{"formula": "calcium aluminum hafnium oxide Ca₂Al₂Hf₂O₉", "sg": "Pbcn, #60", "case": "antisite hafnium on the calcium sublattice (HfCa)", "xc": "HSE06", "E(-1/-2) - E_VBM [eV]": 6.65, "E_CBM - E(-1/-2) [eV]": 0.20}
{"formula": "Zr₅RhCu₄ intermetallic", "sg": "P4/mmm, #123", "xc": "r2SCAN", "heat of formation [eV per atom]": -0.3}
{"formula": "LaGeSbO6", "sg": "P312", "xc": "r2SCAN", "stiffness coefficient c11 [GPa]": 289, "stiffness coefficient c12 [GPa]": 134, "stiffness coefficient c13 [GPa]": 96.5, "stiffness coefficient c33 [GPa]": 195, "stiffness coefficient c44 [GPa]": 60.9, "stiffness coefficient c15 [GPa]": 28.1}
{"formula": "SrLaAl3O7", "sg": "Cmm2", "xc": "GW (G0W0@r²SCAN)", "calculated minimum vertical gap between the valence and conduction bands [eV]": 7.37, "quasiparticle residue at the top of the valence band": 0.79, "Z(CBM)": 0.85, "calculated E_gap with SO coupling [eV]": 7.18, "calculated minimum direct band gap with spin-orbit coupling [eV]": 7.37}
{"formula": "LaSc2Ga4", "sg": "Immm", "xc": "r2SCAN", "minimum Ga–Ga interatomic distance [Å]": 2.50, "nearest-neighbour Sc–Ga distance [Å]": 2.82, "nearest-neighbour La–Ga distance [Å]": 3.21}
{"formula": "Na₂As₂Se₅", "sg": "C2/m, #12", "xc": "r²SCAN+rVV10", "energy above the convex hull [meV per atom]": 106, "crystal binding energy relative to isolated atoms [eV per atom]": 2.90, "ρ [g/cm^3]": 4.17}
{"formula": "sodium gold copper selenide Na₂AuCuSe₂", "sg": "C2/m, #12", "xc": "LDA", "remark": "doubtful: the gap is so narrow that the bands may be inverted", "hole effective mass (harmonic mean over directions) [mₑ]": 0.686}
{"formula": "Al₃AsSb₂", "sg": "P6₃mc, #186", "case": "neutral antisite aluminum on the arsenic sublattice (AlAs), 48-atom simulation cell, with respect to the elemental phases", "xc": "r²SCAN+D4", "remark": "doubtful: it includes the strain energy of another functional's geometry", "ΔEf [eV]": 3.4}
{"formula": "rubidium holmium gallium iodide Rb₂HoGaI₆", "sg": "R3̄, #148", "xc": "r²SCAN+rVV10 shifted to the HSE06 gap", "n⊥c (λ = 589 nm)": 2.17, "index of refraction along c at a wavelength of 589 nm": 2.12}
{"formula": "ordered Pt₃Si₀.₅Ge₀.₅", "sg": "I4̄2m, #121", "xc": "PET-OMat-S (machine-learned potential)", "ΔH_mix relative to Pt₃Ge (I4/mcm) and Pt₃Si (I4/mcm) [meV per atom]": 0.821}
{"formula": "LuCuIn₃ intermetallic", "sg": "I4mm, #107", "xc": "PBEsol", "calculated E_gap [eV]": 0.0}
{"formula": "strontium lanthanum silicide Sr₂LaSi₄", "sg": "Immm, #71", "xc": "r2SCAN", "Sr-site Vzz [×10²¹ V/m²]": -0.84, "asymmetry parameter of the electric field gradient at Sr": 0.36, "unsigned quadrupole coupling constant (QCC) of Sr [MHz]": 6.17, "highest nuclear quadrupole resonance frequency of strontium [MHz]": 1.02, "La-site Vzz [×10²¹ V/m²]": -2.86, "asymmetry parameter of the electric field gradient at La": 0.66}
{"formula": "Mg₂ZrPt₃ intermetallic", "sg": "P4/mmm, #123", "xc": "r2SCAN", "absolute value of the spin moment μS at the Zr site (SOC included) [Bohr magnetons]": 0.27}
{"formula": "nickel gallium arsenide Ni₇GaAs₂", "sg": "I4/mmm, #139", "xc": "LDA", "remark": "doubtful: it includes the strain energy of another functional's geometry", "heat of formation [eV per atom]": -0.3}
{"formula": "scandium magnesium nitride Sc₃MgN", "sg": "Pm, #6", "xc": "r2SCAN", "resistivity × MFP, worst axis [×10⁻¹⁶ Ω m²]": 54.2, "current spin polarization [%]": 18}
{"formula": "P₂Se", "sg": "Cm, #8", "xc": "r²SCAN+rVV10 shifted to the HSE06 gap", "refractive index along a* (λ = 589 nm)": 2.79, "index of refraction along c at a wavelength of 589 nm": 3.25, "refractive index for 589 nm light polarised parallel to the b-axis": 3.42}
{"formula": "cesium sodium samarium chloride Cs₂NaSmCl₆", "sg": "Fm3̄m, #225", "case": "hole carriers", "xc": "HSE06", "thermoelectric power (TEP) at 300 K with doping of 1e+18 per cubic centimetre [μV/K]": 744, "thermoelectric power (TEP) at 300 K with doping of 1e+19 per cubic centimetre [μV/K]": 546, "thermoelectric power (TEP) at 300 K with doping of 1e+20 per cubic centimetre [μV/K]": 347, "thermoelectric power (TEP) at 300 K with doping of 1e+21 per cubic centimetre [μV/K]": 150}
{"formula": "amorphous As22Si12Te52.8Se13.2", "xc": "HSE06", "remark": "a learned potential made the glass", "calculated E_gap (excl. tail states) [eV]": 1.621}
{"formula": "Sr₅AuIn₄ intermetallic", "sg": "P4/mmm, #123", "xc": "r2SCAN", "N(EF) [per eV per atom]": 0.56}
{"formula": "magnesium zirconium nitride MgZrN₂", "sg": "Pnma, #62", "xc": "r2SCAN", "stiffness coefficient c44 [GPa]": 132, "stiffness coefficient c55 [GPa]": 36.1, "stiffness coefficient c66 [GPa]": 127}
{"formula": "KNaMnSi4O10", "sg": "P-1", "xc": "r²SCAN+U", "mh* (∥ a) [mₑ]": 6.6}
{"formula": "silver bismuth fluoride AgBiF₄", "sg": "P4/mmm, #123", "case": "hydrogen interstitial defect (Hᵢ)", "xc": "HSE06", "E(+1/-1) - E_VBM [eV]": 3.08, "E_CBM - E(+1/-1) [eV]": 0.73}
{"formula": "Ti₂MnCo₃ intermetallic", "sg": "Cmmm, #65", "xc": "r2SCAN", "plasma frequency ωp [eV]": 3.66, "Fermi-surface rms average of vF [×10⁵ m/s]": 4.64, "resistivity–mean free path product (ρλ) [×10⁻¹⁶ Ω m²]": 17.7, "minimum unscreened plasma frequency [eV]": 3.28, "ωp,max [eV]": 4.24, "best-axis ρλ [×10⁻¹⁶ Ω m²]": 13.3}
{"formula": "K2Ca(CO3)2", "sg": "R-3m", "case": "at 300 K", "xc": "r2SCAN", "median vg (heat carriers) [km s⁻¹]": 2.5}